Calculated properties

[rev-vdW-DF2] PbS2 [I4/mcm]: calculated band gap = 0.00 eV
[PBEsol+DMFT] platinum palladium sulfide (Pt3PdS8) [#166]: calculated band gap = 0.40 eV